CaHgSe2 in R-3m
functional: DFT (r2SCAN)
direction-averaged hole mass mh (harmonic mean): 0.409 m₀

HgAl2Se2 in R-3m, no. 166
functional: DFT-PBEsol
remark: doubtful: it relaxed to a cell whose proportions differ from the given one's by over 8%
direction-averaged hole mass mh (harmonic mean): 0.469 m₀
Hill shear modulus: 9.38 GPa
VRH-averaged elastic modulus E: 24.29 GPa
single-crystal elastic constant C11: 66.08 GPa
single-crystal elastic constant C12: 18.36 GPa

Sb4Se2S3 in C2/c
functional: rev-vdW-DF2
direction-averaged hole mass mh (harmonic mean): 0.174 m₀
median of the optical transition energies: 2.683 eV

CsLi2As in R-3m, no. 166
functional: DFT-PBEsol
direction-averaged hole mass mh (harmonic mean): 0.350 m₀
Hill shear modulus: 13.58 GPa
VRH-averaged elastic modulus E: 33.28 GPa
single-crystal elastic constant C11: 64.89 GPa
single-crystal elastic constant C12: 9.78 GPa

ordered CuIn0.5Al0.5O2 in C2/m, no. 12
functional: LDA+U
remark: doubtful
direction-averaged hole mass mh (harmonic mean): 2.496 m₀

ordered In0.5Al0.5N in Pca2_1, no. 29, using the GaAlN2 cell parameters
functional: DFT (r2SCAN)
direction-averaged hole mass mh (harmonic mean): 0.727 m₀

Rb2SrZn2S4 in C2/m, no. 12
functional: DFT-PBEsol
remark: doubtful
direction-averaged hole mass mh (harmonic mean): 0.943 m₀

Ag4TeO4S in P2_13, no. 198, at a pressure of 5 GPa
functional: DFT-PBEsol
direction-averaged hole mass mh (harmonic mean): 4.563 m₀